DFT results

With r2SCAN + SOC, we obtain for Rb2PbSi2O7 (C2/c, No. 15) a spin-splitting energy ΔE (VB) of 0.00 meV, a k-linear spin-splitting coefficient of the valence band of 0.00 eV Å, a conduction-band spin splitting of 0.00 meV and a linear spin-splitting coefficient of the conduction band of 0.00 eV Å.

With r2SCAN, we obtain for YbCrMnP2 (I-4m2) a density of states at the Fermi energy of 0.66 per eV per atom.